DFT results

Compound & Space group & Theory & Result \\
\hline
Al7P3Bi2Sb2 & #160 & r2SCAN meta-GGA & unit cell volume (hexagonal axes, 42 atoms) 1095 Å³ \\
Zn3Hg3S4Se2 & #1 & r2SCAN+D3(BJ)-ATM & unit cell volume (Z = 1) 280.2 Å³; volume per atom 23.35 Å³ \\
Tl3In2O5(OH)5 & #62 & r2SCAN+rVV10 & unit cell volume (80 atoms) 887.2 Å³ \\
Co4NiAl5 & P4/m & DFT (PBE) & unit cell volume (Z = 1) 117.9 Å³ \\